Computed values

Task: estimate the r2SCAN meta-GGA result for PtFe4Ni3 (C2) (remark: another spin order may be lower).
Answer: magnetic moment 14.28 μB per formula unit

Task: estimate the r2SCAN+U result for Sr2CoSi2O7 (P-42_1m).
Answer: magnetic moment 0.00 μB per formula unit

Task: estimate the r2SCAN meta-GGA result for V3C (C222_1).
Answer: magnetic moment 0.00 μB per formula unit

Q: What does r2SCAN meta-GGA give for AlNbO4 (F-43m)?
A: The magnetic moment is 0.00 μB per formula unit.

Task: estimate the r2SCAN+U result for Bi2MoO6 (Fmm2).
Answer: magnetic moment 0.00 μB per formula unit

Task: estimate the TPSS result for Hf3V2CN4 (R3m) (remark: doubtful).
Answer: magnetic moment 0.43 μB per formula unit

Q: What does HSE06 hybrid DFT give for Zr11VO24 (P1) (remark: the magnetic order is undecided)?
A: The magnetic moment is 1.00 μB per formula unit.

Q: What does DFT (PBEsol) give for La2MgTiO6 (P2_1/c)?
A: The magnetic moment is 0.00 μB per formula unit.

Task: estimate the DFT-LDA result for FeCo2Sn (P4/mmm) (remark: doubtful: it relaxed to a cell whose proportions differ from the given one's by over 8%; another spin order may be lower).
Answer: magnetic moment 4.19 μB per formula unit

Task: estimate the r2SCAN meta-GGA result for KOsF6 (R-3).
Answer: magnetic moment 0.00 μB per formula unit

Task: estimate the r2SCAN meta-GGA result for B2 FeRh (Pm-3m).
Answer: magnetic moment 4.4 μB per formula unit

Q: What does DFT (PBEsol) give for V2Si5C7 (R3m)?
A: The magnetic moment is 0.23 μB per formula unit.

Task: estimate the r2SCAN meta-GGA result for GdSiO (R-3m) (remark: other calculations of this phase find no net moment).
Answer: magnetic moment 7.00 μB per formula unit

Task: estimate the r2SCAN meta-GGA result for LiAuTl (P6_3/mmc).
Answer: magnetic moment 0.00 μB per formula unit

Task: estimate the DFT (PBEsol) result for Na2RuRhGa4 (P4/mmm).
Answer: magnetic moment 0.00 μB per formula unit

Q: What does r2SCAN+rVV10 give for K2MgIr8Al5Ge2 (I4/mmm)?
A: The magnetic moment is 0.00 μB per formula unit.

Q: What does HSE06 hybrid DFT give for Ca4GeS5 (I4/mmm)?
A: The magnetic moment is 0.00 μB per formula unit.

Q: What does DFT (PBEsol) give for Fe2Co21B6 (Fm-3m)?
A: The magnetic moment is 29.42 μB per formula unit.

Task: estimate the PBE+D3 result for Sr2CuO2Cl2 (I4/mmm).
Answer: magnetic moment 0.00 μB per formula unit

Task: estimate the r2SCAN+rVV10 result for TlBa2PbO6 (C2/m).
Answer: magnetic moment 0.00 μB per formula unit

Q: What does r2SCAN+rVV10 give for GeV2S5 (R-3m) (remark: the magnetic order is undecided)?
A: The magnetic moment is 4.0 μB per formula unit.

Q: What does PBE+U give for Rb2VW5O18 (Cmmm) (remark: another spin order may be lower)?
A: The magnetic moment is 0.99 μB per formula unit.

Q: What does r2SCAN meta-GGA give for Ca4H5(NH)(NH2) (Pmc2_1)?
A: The magnetic moment is 0.00 μB per formula unit.

Task: estimate the r2SCAN meta-GGA result for KLi2LaBi2 (P-3m1).
Answer: magnetic moment 0.00 μB per formula unit

Q: What does r2SCAN meta-GGA give for TaW4GeB2 (I4/mcm)?
A: The magnetic moment is 0.00 μB per formula unit.

Q: What does r2SCAN+U+rVV10 give for Ga2SnVO4 (P-1)?
A: The magnetic moment is 0.00 μB per formula unit.

Q: What does DFT (PBEsol) give for Pt3AgNi4 (P2/m) (remark: another spin order may be lower)?
A: The magnetic moment is 3.34 μB per formula unit.

Task: estimate the r2SCAN meta-GGA result for Hf2TiO6 (P2_1/c).
Answer: magnetic moment 0.00 μB per formula unit

Task: estimate the PBE+U result for VCr2GaO6 (C2).
Answer: magnetic moment 0.00 μB per formula unit

Q: What does r2SCAN+U give for KLi2UBr6 (C2/c)?
A: The magnetic moment is 3.0 μB per formula unit.

Task: estimate the r2SCAN meta-GGA result for SnP4O12 (Pbcn).
Answer: magnetic moment 0.00 μB per formula unit

Q: What does TPSS give for Mn2SeTe (R3m) (remark: not the ground state)?
A: The magnetic moment is 9.98 μB per formula unit.